Computed values

Crystal  Space group  Theory  Result
ordered Cd0.5Zn0.5Te  P3m1, trigonal  Stillinger-Weber (force field)  conventional cell volume (8 atoms) 248.2 Å³
Cu2O3  Fdd2  PET-OMAD-S (machine-learned potential)  unit cell volume (40 atoms) 389.5 Å³
Mo6N  P-31m, trigonal  r2SCAN-L  cell volume V 101.3 Å³; number of formula units Z 1; volume per atom 14.47 Å³
TlBi4O4Cl7  C2221, orthorhombic  HSE06+D3  cell volume V 1309 Å³; number of atoms in the cell 64
LiMnSiO4  Cmcm  r2SCAN  unit cell volume (28 atoms) 271.9 Å³
GaVSi2  R3m, rhombohedral  LDA  conventional cell volume (hexagonal axes, 12 atoms) 169.3 Å³
TlAlPAs  Cm, monoclinic  LDA  cell volume V 387.5 Å³; number of atoms in the cell 16
BaHfSb2O8  P-3m1, trigonal  r2SCAN  conventional cell volume 213.6 Å³; number of atoms in the cell 12
Ti3Cr2  R-3m, rhombohedral  HSE06  cell volume (hexagonal axes, Z = 3) 216.4 Å³
SiI3At  Pmn21, orthorhombic  r2SCAN+D3(BJ)  conventional cell volume (Z = 2) 444.9 Å³
ZrIrPtZn  I-4m2  PBEsol  conventional cell volume (8 atoms) 124.8 Å³
rhombohedral KNbO3  -  MS2  cell volume V (hexagonal axes, 15 atoms) 198.9 Å³